First-principles data

Q: What does PBE+D3 give for Cd3SCl4 in P3m1, #156?
A: The unit cell volume (8 atoms) is 190.9 Å³.